Task: estimate the PBEsol result for a 2D form of MgBrAt [C2/m] (1-layer slab).
Answer: conduction band minimum below the vacuum level 2.78 eV

Task: estimate the LDA result for the BeZn4Se3Te2 (100) surface [Imm2] (8.1 Å thick).
Answer: conduction band minimum below the vacuum level 3.97 eV

Task: estimate the r2SCAN result for the (100) surface of SrSiS3 [C2/m] (ending in Sr over 2 S, from the bulk band edges).
Answer: conduction band minimum below the vacuum level 3.16 eV

Task: estimate the PBEsol result for a 2D form of ordered GaTe0.5Se0.5 (remark: doubtful).
Answer: conduction band minimum below the vacuum level 4.17 eV

Task: estimate the r2SCAN result for the (120) surface of NaMoSbO5 [P21/c] (ending in O over O, Mo, Na, O, O and SbO, from the bulk band edges).
Answer: conduction band minimum below the vacuum level 3.70 eV

Task: estimate the HSE06 result for the (103) surface of Sr2Cu3O4Cl2 [I4/mmm] (ending in half a plane of Cu over O2Cl, from the bulk band edges).
Answer: conduction band minimum below the vacuum level 2.94 eV

Task: estimate the r2SCAN result for the (010) surface of Pb3ZrTi2O9 [Pmm2] (ending in half a plane of PbO over TiO2, PbO and ZrO2, from the bulk band edges).
Answer: conduction band minimum below the vacuum level 2.86 eV

Task: estimate the r2SCAN result for the (001) surface of Ag5(PO4)Se [P4/nmm] (ending in Se over 4 Ag, from the bulk band edges).
Answer: conduction band minimum below the vacuum level 4.81 eV

Q: What does r2SCAN+rVV10 give for the (001) surface of Ba2HgS3 [Pnma] (ending in Hg over S, from the bulk band edges)?
A: The conduction band minimum below the vacuum level is 3.98 eV.

Q: What does HSE06 give for the ordered Ge0.125Si0.875O2 (01-11) surface [P3121] (outermost layer 3 O, subsurface O, from the bulk band edges)?
A: The conduction band minimum below the vacuum level is 1.91 eV.

Q: What does optPBE-vdW give for the MgLa2SiO6 (100) surface [I4/m] (8.0 Å thick)?
A: The conduction band minimum below the vacuum level is 2.59 eV.

Q: What does HISS give for a 2D form of Mo3S2Se4 (remark: doubtful)?
A: The conduction band minimum below the vacuum level is 3.75 eV.

Q: What does r2SCAN+rVV10 give for the (100) surface of C9H11ClCuN6 [Pmn21] (ending in CuC3N2H3Cl over H, from the bulk band edges)?
A: The conduction band minimum below the vacuum level is 4.51 eV.

Q: What does HSE06 give for the ordered ZnGeAs0.5P1.5 (100) surface [C2] (outermost layer a half-occupied layer of P, subsurface ZnGe, from the bulk band edges)?
A: The conduction band minimum below the vacuum level is 3.91 eV.

Task: estimate the r2SCAN+U result for the (01-12) surface of Cr2(SO4)3 [R-3] (ending in O over O and O, from the bulk band edges).
Answer: conduction band minimum below the vacuum level 5.45 eV

Task: estimate the r2SCAN result for the LiSbF4 (110) surface [P213] (outermost layer F, subsurface Li, from the bulk band edges).
Answer: conduction band minimum below the vacuum level 2.27 eV

Task: estimate the HSE06 result for the Al4GeO8 (20-1) surface [C2/m] (outermost layer O, subsurface Al, from the bulk band edges).
Answer: conduction band minimum below the vacuum level 4.30 eV

Task: estimate the PBEsol result for the KZnP (11-20) surface [P-6m2] (10.1 Å thick).
Answer: conduction band minimum below the vacuum level 2.59 eV

Task: estimate the HSE06 result for the (100) surface of GaAl3As4 [P-43m] (ending in Al (out of GaAl) over 2 As, from the bulk band edges).
Answer: conduction band minimum below the vacuum level 3.72 eV

Q: What does PBEsol give for the BaCaPb (001) surface [Pnma] (9.6 Å thick)?
A: The conduction band minimum below the vacuum level is 2.35 eV.

Q: What does SCAN+rVV10 give for the (11-20) surface of BaGaAl [P-6m2] (4.4 Å film)?
A: The conduction band minimum below the vacuum level is 2.86 eV.

Task: estimate the r2SCAN result for the (001) surface of BaAl4O7 [C2/c] (ending in O over O and Al2O, from the bulk band edges).
Answer: conduction band minimum below the vacuum level 1.69 eV

Q: What does MS0 give for the ordered Sn0.4Ge0.6Se0.2Te0.8 (100) surface [Imm2] (8.4 Å thick)?
A: The conduction band minimum below the vacuum level is 4.11 eV.

Q: What does PBEsol+D3(BJ) give for the (010) surface of BaAu2GeTe4 [I222] (11.9 Å film)?
A: The conduction band minimum below the vacuum level is 4.47 eV.